compound  symmetry  theory  result
Zr2VPd4As4  Pm  r2SCAN  unit cell volume (Z = 1) 192.6 Å³
KMnFeAs2  Cmme  PET-OMat-S (machine-learned potential)  volume of the unit cell (Z = 4) 412.6 Å³; volume per atom 20.63 Å³
orthorhombic BeSiF6  Imm2  HSE06  cell volume V 183.5 Å³; number of atoms in the cell 16
tetragonal Ta4MoIr3  I4/mmm  r2SCAN  cell volume (Z = 2) 260.4 Å³
bcc Fe  Im-3m  PBE  unit cell volume 23.09 Å³; number of atoms in the cell 2; volume per atom 11.55 Å³
W2IrNi  Pmmm  PET-OMat-S (machine-learned potential)  cell volume 57.48 Å³; number of formula units Z 1
Co3RhGa4  Pmmm  r2SCAN  volume of the conventional unit cell 97.68 Å³; number of atoms in the cell 8
tetragonal MnNiAl2  P4/mmm  SevenNet-l3i5 (machine-learned potential)  unit cell volume (4 atoms) 50.34 Å³
zinc-blende niobium(III) nitride  -  SevenNet-l3i5 (machine-learned potential)  cell volume V 109.9 Å³; number of atoms in the cell 8
1T-tantalum disulphide  P-3m1  PBE+D3(BJ)  unit-cell volume 55.62 Å³; number of formula units Z 1
trigonal ZrFe5O3  P31m  SevenNet-0 (machine-learned potential)  unit cell volume 119.3 Å³; number of formula units Z 1; volume per atom 13.25 Å³
hexagonal KNbS2  P6_3/mmc  r2SCAN  unit cell volume (Z = 2) 161.4 Å³; volume per atom 20.18 Å³
monoclinic Y2C3N6  C2/m  MS1  unit cell volume (Z = 2) 283.8 Å³; volume per atom 12.90 Å³
hexagonal iron diboride  P6_3/mmc  HSEsol  cell volume V 43.28 Å³; number of atoms in the cell 6
Sc4C2SbTe  P-6m2  r2SCAN  unit cell volume 145.0 Å³; number of atoms in the cell 8
monoclinic K2CdSiS3Te  Cm  r²SCAN+SOC  unit-cell volume 459.7 Å³; number of atoms in the cell 16
tetragonal Ta4CoSi  I422  HSE06  cell volume V (12 atoms) 187.8 Å³
monoclinic KTbP4O12  P2_1  r2SCAN  cell volume 474.8 Å³; number of formula units Z 2; volume per atom 13.19 Å³
AlGa3O6  Cm  PET-OMAD-S+D3(BJ) (machine-learned potential)  conventional cell volume 201.4 Å³; number of formula units Z 2
MgNi2Al3  P4/mmm  r2SCAN  volume of the conventional unit cell 83.88 Å³; number of atoms in the cell 6
PtBi5  Cm  r²SCAN+rVV10  unit cell volume 353.3 Å³; number of formula units Z 2; volume per atom 29.44 Å³
orthorhombic carbon ditelluride  Pbcn  LDA  unit cell volume (Z = 4) 369.4 Å³; volume per atom 30.78 Å³
trigonal K3AgCr2O8  P-3m1  SevenNet-0 (machine-learned potential)  conventional cell volume (Z = 1) 238.8 Å³
chalcopyrite AgGaSe2  I-42d  PBE  volume of the unit cell (Z = 4) 413.1 Å³; volume per atom 25.82 Å³
trigonal In2Ga2NAs3  P3m1  PBEsol  volume of the conventional unit cell 179.1 Å³; number of atoms in the cell 8
orthorhombic BiSc15Mo8O48  Fmm2  HSEsol  cell volume V 3318 Å³; number of formula units Z 4; volume per atom 11.52 Å³
triclinic Ba3CaW2O6F8  P1  PET-OMAD-S (machine-learned potential)  cell volume V 297.3 Å³; number of atoms in the cell 20
triclinic AuAlSeS  P-1  PBEsol  volume of the unit cell 160.4 Å³; number of formula units Z 2
CdHgS2  P-4m2  PET-OMat-S (machine-learned potential)  volume of the unit cell 106.2 Å³; number of formula units Z 1
cubic LaIn3  Pm-3m  PBE  unit cell volume 110.6 Å³; number of atoms in the cell 4
tetragonal Sr2MgPd4Sb3  P-4m2  r2SCAN  unit cell volume 228.1 Å³; number of formula units Z 1; volume per atom 22.81 Å³
Mo2AlGe3  P1  r2SCAN  conventional cell volume 269.1 Å³; number of formula units Z 3